Computed values

1. SiO₂ (10-10) [P3₂21] with a LiB₃O₅ (100) [Pna2₁] overlayer: r2SCAN+rVV10 shortest distance across 1.35 Å
2. β-AuSe [No. 12]: r2SCAN+rVV10 elastic constant (C11) 38.1 GPa, elastic constant (C12) 17.3 GPa, elastic constant (C13) 27.9 GPa, elastic constant (C22) 110 GPa, elastic constant (C23) 31.1 GPa, elastic constant (C33) 48.0 GPa